Calculated properties

With r²SCAN, we obtain for CaCu3O4 [No. 65] (300 K) a median mean free path Λ of thermal energy carriers of 11 nm, a thermal-conductivity-weighted median phonon group velocity of 3.8 km/s and a τ_median of heat-conducting phonons of 2.7 ps.
Calculations on pyroxene-type BiGaO3(001)/TiO2(112) (I4_1/amd) with r2SCAN+rVV10 yield a work of interfacial separation of 1.45 J/m^2, a minimum distance across the interface d_min of 1.86 angstrom and an interface dipole (ID) of -0.631 eV.
With r²SCAN, we obtain for Zr6In5Ga [Immm] a density of electronic states at ε_F of 0.55 per eV per atom.
With r²SCAN, we obtain for K2(HCO3)F·H2O [No. 11] an electron effective mass along a direction 5° from the reciprocal axis c* of 0.57 m_e, an electron effective mass m_e* along the b direction of 0.63 m_e and an electron effective mass at 5° from the a axis of 0.64 m_e.
Calculations on Fe8Si [No. 139] with r²SCAN yield a V/N of 12 Å^3/atom.
With r2SCAN+rVV10, we obtain for C12H14I2N2 [P21/c] an E_hull of 192 meV/atom, an atomization energy per atom of 4.66 eV atom⁻¹, a ρ of 2.13 g/cc and a SOC-corrected formation energy of -0.071 eV atom⁻¹.
With r²SCAN, we obtain for cation-ordered rock-salt lithium orthoniobate a phonon frequency ω of the mode with the highest Raman intensity of 827 1/cm, a strongest Raman peak area as % of total spectral area of 36, a scattering efficiency of the strongest Raman line of 240 ×10⁻⁹ per cm per sr, a combined scattering efficiency of all Raman-active modes of 670 ×10⁻⁹ per cm per sr and an average electronic dielectric constant of 3.70.
Calculations on Rb2Pa2NpSe6 [No. 12] with r2SCAN+rVV10 yield an E_hull of 42 meV/atom, an atomization energy per atom of 4.97 eV atom⁻¹, a ρ of 5.93 g/cc and a SOC-corrected formation energy of -1.617 eV atom⁻¹.
With AM05, we obtain for cobalt incorporated on the vanadium sublattice in B2 VRu [No. 221] (1 of 16 replaced) an electronic density of states near the Fermi level (within about 0.4 eV) of 1.412 states/eV per atom, a total magnetization of the cell of 0.052 μB and a maximum site-projected spin moment of 1.328 μB.
Calculations on zinc incorporated on the aluminum sublattice (12-fold site) in Pd5Al6 [No. 12] (1 of 30 replaced) with r²SCAN yield an energy of substitution of 0.5 eV.
Calculations on La2Cu2Zn15 [R-3m] with r²SCAN yield an imaginary part of the interband dielectric function at 0.5 eV of 124, an imaginary part of the interband dielectric function at 0.75 eV of 61, an imaginary part of the interband dielectric function at 1 eV of 44, an imaginary part of the interband dielectric function at 1.25 eV of 36, an imaginary part of the interband dielectric function at 1.5 eV of 30 and an imaginary part of the interband dielectric function at 2 eV of 26.
Calculations on C15H6F4Hg2N2O [No. 4] with r2SCAN+rVV10 yield a per-atom electron population of the occupied N(2p) states of 3.6, an occupied N 2p band centre relative to the VBM of -3.14 eV, a per-atom electron population of the occupied H(1s) states of 0.7, an occupied H 1s band centre relative to the VBM of -5.39 eV, a per-atom electron population of the occupied F(2p) states of 5.2 and an occupied F 2p band centre relative to the VBM of -5.95 eV.